DFT results

Ti3RuAl2N2 (P3m1) | GGA-PBEsol | unit cell volume: 103.3 Å³ | number of formula units Z: 1
Y$_{2}$RuO$_{6}$ (P2$_{1}$/c) | r²SCAN | unit cell volume (Z = 2): 230.2 Å³
AlSc$_{2}$InN$_{4}$ (I4/mmm) | GGA-PBEsol | unit cell volume: 174.6 Å³ | number of formula units Z: 2
clinopyroxene CaZnGe2O6 (C2/c) | PET-OMat-S (machine-learned potential) | unit cell volume: 498.7 Å³ | number of formula units Z: 4